Mn<sub>3</sub>FeNi<sub>2</sub>Ge<sub>2</sub> (space group No. 69); MACE-MPA-0 (machine-learned potential); unit cell volume (32 atoms) 395.4 Å³
NiIr<sub>5</sub>Si<sub>2</sub> (space group No. 97); r²SCAN; unit cell volume 214.1 Å³; number of atoms in the cell 16
KIn<sub>3</sub>As<sub>2</sub>Te<sub>2</sub> (space group No. 115); r²SCAN; unit cell volume 284.1 Å³; number of atoms in the cell 8; volume per atom 35.51 Å³
rock-salt NbC; PET-OMAD-S (machine-learned potential); unit cell volume 88.24 Å³; number of atoms in the cell 8
Ta<sub>6</sub>S (space group No. 2); HISS; unit cell volume (14 atoms) 243.5 Å³
CuAu2InSb2 (space group P-4m2); r2SCAN-L; unit cell volume 139.9 Å³; number of atoms in the cell 6
MoCu<sub>2</sub>Ni (space group No. 123); HSE12s (remark: doubtful: a missing or small moment may come from starting with too little spin, or none); unit cell volume (Z = 1) 50.93 Å³
Y<sub>2</sub>RuPt<sub>3</sub>Si<sub>4</sub> (space group No. 115); SevenNet-l3i5 (machine-learned potential); unit cell volume (10 atoms) 171.9 Å³